First-principles data

Compound & Space group & Theory & Result \\
\hline
CaCu2ZrS4 & Pc & GGA-PBEsol & volume of the conventional unit cell (16 atoms) 273.7 Å³ \\
HfZrTiN3 & P3m1 & GGA-PBEsol & conventional cell volume (Z = 1) 65.20 Å³ \\